Simulation summary

Compound & Space group & Functional & Result \\
\hline
BaCaTiSe$_4$ & P2$_1$/m, No. 11 & DFT (PBEsol) & unit cell volume 392.2 Å³; number of formula units Z 2 \\
HfFe$_3$Ag$_2$As$_4$ & P4mm, No. 99 & r2SCAN+rVV10 & cell volume (Z = 8) 1302 Å³ \\